Computed values

formula & method & remark & result \\
\hline
LiTa$_{3}$O$_{8}$ (110) [C2/c]/K$_{2}$Se$_{3}$ (100) [Cmc2$_{1}$] & r2SCAN+rVV10 & - & work of separation 0.87 J/m^2; minimum atom–atom distance between film and substrate 2.57 Å; potential step due to the interface dipole 1.42 eV \\
Cu$_{3}$NbS$_{4}$ (110) [P$\bar{4}$3m]/Ga$_{2}$AsP (112) [P$\bar{4}$m2] [zincblende (110)] & r2SCAN+rVV10 & - & work of separation 0.74 J/m^2; minimum atom–atom distance between film and substrate 2.21 Å; potential step due to the interface dipole 1.32 eV \\
Pm-3m LaB6(111) on Fm-3m Cu(111), fit 2 & r2SCAN+rVV10 & - & work of separation 2.17 J/m^2; minimum atom–atom distance between film and substrate 2.06 Å; contact potential difference (CPD) -0.974 eV \\
bixbyite-structured Y$_{2}$O$_{3}$ (110) covered by Ir (001) & r2SCAN+rVV10 & this method failed a lab check: a work of adhesion's change between two substrates & work of separation 2.06 J/m^2; work of adhesion (lesser of the work of separation and twice the metal surface energy) 2.06 J/m^2; contact angle θ 115 deg \\
Fm-3m NbN(100) on Pm-3m NdHg(110), fit 2 & r2SCAN+rVV10 & - & work of separation 1.82 J/m^2; minimum atom–atom distance between film and substrate 2.51 Å; contact potential difference (CPD) -0.410 eV \\
R-3c RhF3(01-12) on P63mc GaN(10-10) & r2SCAN+rVV10 & - & work of separation 1.58 J/m^2; minimum atom–atom distance between film and substrate 1.85 Å; potential step due to the interface dipole 2.08 eV \\
orthorhombic perovskite-structured LaScO$_{3}$ (100) covered by Li (110) & r2SCAN+rVV10 & this method failed a lab check: a work of adhesion's change between two substrates & work of separation 1.14 J/m^2; work of adhesion (lesser of the work of separation and twice the metal surface energy) 1.10 J/m^2; contact angle θ 0 deg \\
R-3m RbPrSe2(10-14) on F-43m ZnTe(110) & r2SCAN+rVV10 & - & work of separation 0.420 J/m^2; minimum atom–atom distance between film and substrate 2.50 Å; potential step due to the interface dipole -1.15 eV \\